Computed values

According to r²SCAN, Zn28In (space group I-43m) has an unscreened Drude plasma frequency ħω_p of 7.96 eV, a ħω of the lowest plasmon of 11.94 eV, a quasi-static Q_LSPR (−ε_1/ε_2) at 633 nm of 1.7, a solar absorptance α_s (opaque) of 12 %, a visible light transmission (VLT) through a 10 nm film of 10 % and a ⟨ε_2^inter⟩ (800–2500 nm) of 63.
At the r²SCAN level, Ho3WB7 (space group Cmcm, #63) shows an unscreened Drude plasma frequency ħω_p of 1.65 eV, a smallest principal Drude plasma energy ħω_p of 1.48 eV, a ħω of the lowest plasmon of 19.34 eV, a solar absorptance α_s (opaque) of 53 %, a visible light transmission (VLT) through a 10 nm film of 31 % and a bandwidth of hyperbolic dispersion of 0.00 eV.
According to r²SCAN, Ti5SiSb3 (space group P63/mcm, #193) has an unscreened Drude plasma frequency ħω_p of 2.17 eV, a smallest principal Drude plasma energy ħω_p of 1.92 eV, a ħω of the lowest plasmon of 18.04 eV, a solar absorptance α_s (opaque) of 45 %, a visible light transmission (VLT) through a 10 nm film of 28 % and a bandwidth of hyperbolic dispersion of 0.00 eV.
According to r²SCAN, EuPdP (space group P63/mmc, #194) has an unscreened Drude plasma frequency ħω_p of 3.73 eV, a smallest principal Drude plasma energy ħω_p of 1.39 eV, a ħω of the lowest plasmon of 13.97 eV, a solar absorptance α_s (opaque) of 49 %, a visible light transmission (VLT) through a 10 nm film of 42 % and a bandwidth of hyperbolic dispersion of 0.13 eV.
According to r²SCAN, HfRhIrGa (space group I-4m2, #119) has an unscreened Drude plasma frequency ħω_p of 5.26 eV, a smallest principal Drude plasma energy ħω_p of 2.07 eV, a ħω of the lowest plasmon of 15.56 eV, a solar absorptance α_s (opaque) of 44 %, a visible light transmission (VLT) through a 10 nm film of 22 % and a bandwidth of hyperbolic dispersion of 1.36 eV.
At the r²SCAN level, Cu7Zn2Al2 (space group Imm2) shows an unscreened Drude plasma frequency ħω_p of 6.63 eV, a smallest principal Drude plasma energy ħω_p of 5.60 eV, a ħω of the lowest plasmon of 14.73 eV, a quasi-static Q_LSPR (−ε_1/ε_2) at 633 nm of 0.72, a solar absorptance α_s (opaque) of 29 % and a visible light transmission (VLT) through a 10 nm film of 30 %.
At the r²SCAN level, Mn5Si (space group P4/mmm, #123) shows an unscreened Drude plasma frequency ħω_p of 3.52 eV, a smallest principal Drude plasma energy ħω_p of 2.75 eV, a ħω of the lowest plasmon of 17.09 eV, a solar absorptance α_s (opaque) of 46 %, a visible light transmission (VLT) through a 10 nm film of 24 % and a bandwidth of hyperbolic dispersion of 0.00 eV.
According to r²SCAN, Rh2Cu2Zn3 (space group R-3m, #166) has an unscreened Drude plasma frequency ħω_p of 5.27 eV, a smallest principal Drude plasma energy ħω_p of 4.36 eV, a ħω of the lowest plasmon of 13.53 eV, a quasi-static Q_LSPR (−ε_1/ε_2) at 633 nm of 0.27, a solar absorptance α_s (opaque) of 36 % and a visible light transmission (VLT) through a 10 nm film of 28 %.
According to r²SCAN, Sc8RhPt2 (space group C2/m, #12) has an unscreened Drude plasma frequency ħω_p of 1.79 eV, a smallest principal Drude plasma energy ħω_p of 1.51 eV, a ħω of the lowest plasmon of 12.90 eV, a solar absorptance α_s (opaque) of 50 %, a visible light transmission (VLT) through a 10 nm film of 32 % and a bandwidth of hyperbolic dispersion of 0.00 eV.
According to r²SCAN, Zr3Ni (space group Pnma, #62) has an unscreened Drude plasma frequency ħω_p of 1.59 eV, a smallest principal Drude plasma energy ħω_p of 1.36 eV, a ħω of the lowest plasmon of 16.36 eV, a quasi-static Q_LSPR (−ε_1/ε_2) at 633 nm of 0.06, a solar absorptance α_s (opaque) of 39 % and a visible light transmission (VLT) through a 10 nm film of 20 %.
At the r²SCAN level, Sr2Ni2In (space group C2/c, #15) shows an unscreened Drude plasma frequency ħω_p of 2.30 eV, a smallest principal Drude plasma energy ħω_p of 1.90 eV, a ħω of the lowest plasmon of 10.46 eV, a quasi-static Q_LSPR (−ε_1/ε_2) at 633 nm of 0.39, a solar absorptance α_s (opaque) of 41 % and a visible light transmission (VLT) through a 10 nm film of 33 %.
According to r²SCAN, Cu8Zn2Ga (space group Immm, #71) has an unscreened Drude plasma frequency ħω_p of 7.76 eV, a smallest principal Drude plasma energy ħω_p of 7.35 eV, a ħω of the lowest plasmon of 11.51 eV, a quasi-static Q_LSPR (−ε_1/ε_2) at 633 nm of 3.0, a solar absorptance α_s (opaque) of 18 % and a visible light transmission (VLT) through a 10 nm film of 46 %.
At the r²SCAN level, Sc4InGeC2 (space group P-6m2, #187) shows an unscreened Drude plasma frequency ħω_p of 4.40 eV, a smallest principal Drude plasma energy ħω_p of 0.26 eV, a ħω of the lowest plasmon of 12.87 eV, a quasi-static Q_LSPR (−ε_1/ε_2) at 633 nm of 0.22 and a solar absorptance α_s (opaque) of 47 %.
At the r²SCAN level, MgHf4InN2 (space group P-6m2, #187) shows an unscreened Drude plasma frequency ħω_p of 3.12 eV, a smallest principal Drude plasma energy ħω_p of 2.89 eV, a ħω of the lowest plasmon of 14.46 eV, a solar absorptance α_s (opaque) of 45 %, a visible light transmission (VLT) through a 10 nm film of 25 % and a bandwidth of hyperbolic dispersion of 0.00 eV.
At the r2SCAN+U level, CuMn2O6 (space group P-31m) shows an unscreened Drude plasma frequency ħω_p of 1.48 eV, a ħω of the lowest plasmon of 9.55 eV, a solar absorptance α_s (opaque) of 68 %, a visible light transmission (VLT) through a 10 nm film of 52 % and a ⟨ε_2^inter⟩ (800–2500 nm) of 8.9.
At the r²SCAN level, Zr4BTe4 (space group C2/m, #12) shows an unscreened Drude plasma frequency ħω_p of 2.13 eV, a smallest principal Drude plasma energy ħω_p of 0.84 eV, a ħω of the lowest plasmon of 17.54 eV, a solar absorptance α_s (opaque) of 59 %, a visible light transmission (VLT) through a 10 nm film of 31 % and a bandwidth of hyperbolic dispersion of 0.48 eV.